formula	space group	system	functional	remark	result
molybdenite (MoS₂)	#194	(Cl(S) + Hᵢ) complex	r2SCAN	-	association energy (positive = bound) for Cl(S)¹⁺ + Hᵢ¹⁺ ⇌ (Cl(S)–Hᵢ)²⁺ -0.19 eV; association energy (positive = bound) for Cl(S)⁰ + Hᵢ⁰ ⇌ (Cl(S)–Hᵢ)⁰ 0.48 eV; association energy (positive = bound) for Cl(S)⁰ + Hᵢ¹⁻ ⇌ (Cl(S)–Hᵢ)¹⁻ 0.44 eV
ZnTe	-	(Cl(Te) + Cl(Te)) complex	r2SCAN	the host may rearrange around Cl_Te–Cl_Te(0); the host may rearrange around Cl_Te(-1)	association energy (positive = bound) for Cl(Te)¹⁻ + Cl(Te)¹⁺ ⇌ (Cl(Te)–Cl(Te))⁰ 0.81 eV
monoclinic HfO₂	#14	(Al(Hf) + Mg(Hf)) complex	PBE0	the host may rearrange around Al_Hf–Mg_Hf(0)	association energy (positive = bound) for Al(Hf)⁰ + Mg(Hf)⁰ ⇌ (Al(Hf)–Mg(Hf))⁰ 1.11 eV
ZnO	-	(Cu(Zn) + Sn(Zn)) complex	PBE0	-	association energy (positive = bound) for Cu(Zn)⁰ + Sn(Zn)²⁺ ⇌ (Cu(Zn)–Sn(Zn))²⁺ 0.18 eV; association energy (positive = bound) for Cu(Zn)⁰ + Sn(Zn)¹⁺ ⇌ (Cu(Zn)–Sn(Zn))¹⁺ 0.72 eV
C	Fd-3m	Ge on C's site next to Mg on C's site	HSE06	-	association energy (positive = bound) for Fermi level at the valence band maximum 1.92 eV; association energy (positive = bound) for Fermi level in the middle of the gap 2.21 eV; association energy (positive = bound) for Fermi level at the conduction band minimum -1.63 eV; association energy (positive = bound) for neutral pair from neutral constituents 2.76 eV
α-quartz SiO2	P3221	C on O's site next to Mg on Si's site	r2SCAN	C_O–Mg_Si(-4) may not be converged	association energy (positive = bound) for C(O)²⁻ + Mg(Si)²⁻ ⇌ (C(O)–Mg(Si))⁴⁻ -3.87 eV
CdTe	-	(Cl(Te) + P(Te)) complex	HSE06	-	association energy (positive = bound) for Cl(Te)¹⁺ + P(Te)¹⁻ ⇌ (Cl(Te)–P(Te))⁰ 0.39 eV
theta-Al₂O₃	-	(V(O) + Hᵢ) complex	HSE06	the atom fills the vacancy	association energy (positive = bound) for V(O)⁰ + Hᵢ¹⁺ ⇌ (V(O)–Hᵢ)¹⁺ 2.17 eV
zinc blende SiGe	#216	(P(Ge) + P(Si)) complex, an ordered alloy	HSE06	P_Ge–P_Si(+2) can rearrange into a lower defect; P_Ge–P_Si can rearrange into a lower defect; P_Si(+1) can rearrange into a lower defect	association energy (positive = bound) for Fermi level at the valence band maximum -0.80 eV
monoclinic ZrO₂	#14	(Ga(Zr) + Mg(Zr)) complex	PBE0	the host may rearrange around Ga_Zr–Mg_Zr(-1)	association energy (positive = bound) for Ga(Zr)¹⁻ + Mg(Zr)⁰ ⇌ (Ga(Zr)–Mg(Zr))¹⁻ 0.87 eV
Cu2O	Pn-3m	Mg on Cu's site next to Zn on Cu's site	HSE06	the host may rearrange around Mg_Cu–Zn_Cu(0)	association energy (positive = bound) for Fermi level in the middle of the gap 0.40 eV; association energy (positive = bound) for neutral pair from neutral constituents 1.31 eV
GaN	-	(P(N) + Si(Ga)) complex	r2SCAN	-	association energy (positive = bound) for P(N)⁰ + Si(Ga)¹⁺ ⇌ (P(N)–Si(Ga))¹⁺ -0.06 eV